DFT results

GGA-PBEsol predicts that Li5PS (space group P4/mmm) (remark: without LO-TO splitting) has a top optical phonon of 487 cm⁻¹.

r²SCAN gives tristrontium tungstate (space group P21/c) (remark: without LO-TO splitting) a top optical phonon of 799 cm⁻¹.